{"compound": "c-In2O3", "method": "derived from DFT (r²SCAN)", "band gap of the r2SCAN run from which G0W0 starts [eV]": 1.66}
{"compound": "MoSr3N4", "space_group": "Pbca, no. 61", "method": "derived from DFT (r²SCAN)", "band gap of the r2SCAN run from which G0W0 starts [eV]": 2.62}